{"compound": "BaSbBiO6", "space_group": "P312", "method": "r2SCAN+D3(BJ)-ATM", "total (electronic + ionic) dielectric constant": 10}